Formula  Space group  Functional  Adsorption energy of N by RPBE [eV]
Ba4Sb2Te (100) surface  I-42d  RPBE  1.36
Ta2TcB2 (201) surface  P4/mbm  RPBE  -1.40
Dy2Ru2Sn (11-1) surface  C2/c  RPBE  -0.85